Simulation summary

[r2SCAN] HoCu2Si2 (space group I4/mmm): lowest energy change on exchanging the positions of two dissimilar atoms = 1.56 eV
[r2SCAN] Y4PtSe3 (space group Cmmm): volume per atom = 24 Å3/atom